DFT results

HSE06 predicts that the orthorhombic As4Ca3In2(100) surface (Pnnm) (outermost layer a half-occupied layer of Ca, subsurface In, from the bulk band edges) has a conduction band minimum below the vacuum level of 2.81 eV. r2SCAN+D3(BJ) gives the rhombohedral AgBrO2Sr2(11-20) surface (R-3m) (4.0 Å slab) a conduction band minimum below the vacuum level of 1.42 eV. r2SCAN+U predicts that the rhombohedral BaH2Ni3O10V2(0001) surface (R-3m) (outermost layer a half-occupied layer of BaO2, subsurface H, from the bulk band edges) has a conduction band minimum below the vacuum level of 2.50 eV. r2SCAN+rVV10 predicts that the monoclinic ditin trisulfide(100) surface (P21/m) (outermost layer S (out of SnS), subsurface Sn, from the bulk band edges) has a conduction band minimum below the vacuum level of 5.47 eV. When Sn2S3 (Pnma) is measured, the surface electron affinity is 3.56 eV (single crystal, 300 K, XPS and IPES).